Computed values

SrBi₂Ta₂O₉(100) with a HoRh(100) overlayer by r2SCAN+rVV10 with HSE06 band edges (remark: this method failed a lab check: a barrier's change between two metals on one substrate; 4f levels left out) → n-type barrier height 0.16 eV, p-type barrier height 3.57 eV
Pm-3m YB6(110) on P4/nmm ThOS(001) by r2SCAN+rVV10 with HSE06 band edges (remark: this method failed a lab check: a barrier's change between two metals on one substrate) → n-type barrier height -0.418 eV, p-type barrier height 2.27 eV